| Formula | Space group | Case | Theory | Cleavage energy [J/m2] |
|---|---|---|---|---|
| Zn2NCl | R3m, rhombohedral | nanosheet, 3 ML | PET-OMat-S+D3(BJ) (machine-learned potential) | 0.36 |
| α-tin(II) selenide | Pnma, orthorhombic | nanosheet, 3 ML | rev-vdW-DF2 | 0.51 |